Ir2GeSi in P21/m, 193Ir Mössbauer spectrum by DFT (r2SCAN) → site-averaged isomer shift δ_IS (rel. to Ir metal) -0.45 mm/s
tetragonal AlIr5Zr2B2 in P4/mbm, 193Ir nuclear gamma resonance (NGR) spectrum by DFT (r2SCAN) → site-averaged isomer shift δ_IS (rel. to Ir metal) 0.05 mm/s
monoclinic Ir6TiZr5 in C2/m, 193Ir nuclear gamma resonance (NGR) spectrum by DFT (r2SCAN) → site-averaged isomer shift δ_IS (rel. to Ir metal) 1.61 mm/s
rhombohedral Ir2RhNiLa6 in R3, 193Ir nuclear gamma resonance (NGR) spectrum by DFT (r2SCAN) → site-averaged isomer shift δ_IS (rel. to Ir metal) 3.45 mm/s
tetragonal Ir4TiY2Ge3 in P-4m2, 193Ir nuclear gamma resonance (NGR) spectrum by DFT (r2SCAN) → site-averaged isomer shift δ_IS (rel. to Ir metal) 0.43 mm/s
Y2Ir4ZnGe3 in P-4m2, 193Ir Mössbauer spectrum by DFT (r2SCAN) → site-averaged isomer shift δ_IS (rel. to Ir metal) 0.23 mm/s
tetragonal Ga2CuIr2FeHf2 in P-4m2, 193Ir nuclear gamma resonance (NGR) spectrum by DFT (r2SCAN) → site-averaged isomer shift δ_IS (rel. to Ir metal) 0.87 mm/s
tetragonal Ir4NiTi5 in P4/mmm, 193Ir nuclear gamma resonance (NGR) spectrum by DFT (r2SCAN) → site-averaged isomer shift δ_IS (rel. to Ir metal) 1.32 mm/s
tetragonal PtIrNi in P4mm, 193Ir nuclear gamma resonance (NGR) spectrum by DFT (r2SCAN) → site-averaged isomer shift δ_IS (rel. to Ir metal) 0.12 mm/s